[r²SCAN] Ca4Ta2O9 (P21/c, No. 14): rms vibrational amplitude of calcium along a single axis at T = 298 K = 0.083 Å, rms vibrational amplitude of tantalum along a single axis at T = 298 K = 0.058 Å, rms vibrational amplitude of oxygen along a single axis at T = 298 K = 0.086 Å
[r²SCAN] Nb2CAs MAX phase: rms vibrational amplitude of niobium along a single axis at T = 298 K = 0.055 Å, rms vibrational amplitude of carbon along a single axis at T = 298 K = 0.065 Å, rms vibrational amplitude of arsenic along a single axis at T = 298 K = 0.057 Å